Simulation summary

According to DFT-r2SCAN, SrCa5S6 (No. 12) has an elastic constant C44 of 47.7 GPa, an elastic constant C55 of 47.9 GPa, an elastic constant C66 of 40.8 GPa, an elastic constant C15 of -9.7 GPa, an elastic constant C25 of 9.5 GPa and an elastic constant C35 of -0.1 GPa.